Within DFT-HSE06, Zn<sub>3</sub>Cd<sub>2</sub>S<sub>2</sub>Te<sub>3</sub> (R3m, no. 160) (biaxially strained by +2.4% in the (0001) plane) is found to have a computed band gap of 1.10 eV. Within DFT-HSE06, Na<sub>2</sub>FrPS<sub>4</sub> (I-42m, no. 121) is found to have a computed band gap of 3.74 eV. Within DFT-HSE06, the calcium zinc silicide CaZn<sub>3</sub>Si<sub>2</sub> (C2/m, no. 12) is found to have a computed band gap of 0.00 eV. the niobium tungsten carbide Nb<sub>5</sub>WC<sub>3</sub> (P3m1, no. 156) was studied in r²SCAN+SOC, where its computed band gap equals 0.00 eV. Within DFT-HSE06, intermetallic Ba<sub>2</sub>AgBi (P4/mmm, no. 123) is found to have a computed band gap of 0.00 eV. the lithium cobalt chloride LiCoCl<sub>3</sub> (P2<sub>1</sub>/m, no. 11) was studied in DFT-HSE06, where its computed band gap equals 4.55 eV. Within SCAN, TaMoCo6 (P-6m2) (on the lattice of TaMoRh6) (remark: doubtful) is found to have a computed band gap of 0.00 eV. Within r²SCAN+U+rVV10, FeBa<sub>2</sub>O<sub>3</sub>Br (P4/nmm, no. 129) is found to have a computed band gap of 2.84 eV. Within DFT-HSE06, Ba2Pd4As3P (P-4m2) is found to have a computed band gap of 0.00 eV. Within DFT-HSE06, the strontium gold nitride Sr<sub>6</sub>Au<sub>3</sub>N (P2<sub>1</sub>/c, no. 14) is found to have a computed band gap of 0.00 eV. the sodium manganese hafnium telluride Na<sub>2</sub>MnHf<sub>2</sub>Te<sub>6</sub> (C2/m, no. 12) was studied in r²SCAN+rVV10, where its computed band gap equals 0.70 eV. Within AM05, intermetallic SrPdNiGa<sub>5</sub> (Imm2, no. 44) is found to have a computed band gap of 0.00 eV.